DFT results

Compound; Space group; Method; Result
InCu2ScO4; P-3m1, no. 164; MACE-MPA-0 (machine-learned potential); "volume of the conventional unit cell (8 atoms) 109.9 Å³; volume per atom 13.73 Å³"
Zn3Cd3Se5Te; P3m1, no. 156; SCAN; "unit cell volume 316.1 Å³; number of atoms in the cell 12"
AcLa; P4/mmm, no. 123; r2SCAN meta-GGA; "cell volume V 82.61 Å³; number of formula units Z 1"
SnGeO4; P-421m; r2SCAN meta-GGA; "unit cell volume 128.4 Å³; number of formula units Z 2"
Zn; I-43d, no. 220; optB88-vdW; "cell volume V 186.5 Å³; number of atoms in the cell 12"
SnPb2Se3; P-3m1, no. 164; LAK; "cell volume V (Z = 1) 184.2 Å³; volume per atom 30.70 Å³"
Sr3CaZn2; P4mm; r2SCAN meta-GGA; "volume of the conventional unit cell 212.6 Å³; number of atoms in the cell 6"
RuCuO3; Im-3, no. 204; r²SCAN+U; "unit cell volume 403.2 Å³; number of formula units Z 8"
Ni3K2SbO8; R-3m, no. 166; CHGNet 0.3.0 (machine-learned potential); "unit cell volume (hexagonal axes) 567.5 Å³; number of formula units Z 3; volume per atom 13.51 Å³"
NiCo2; Pnma, no. 62; MACE-MPA-0 (machine-learned potential); "volume of the conventional unit cell (12 atoms) 131.4 Å³; volume per atom 10.95 Å³"
Ni3Sm5C; P21/m, no. 11; r2SCAN meta-GGA; "volume of the unit cell (18 atoms) 397.8 Å³; volume per atom 22.10 Å³"
Co2CaO4; Pnma, no. 62; PBE+U; "volume of the conventional unit cell 268.0 Å³; number of atoms in the cell 28"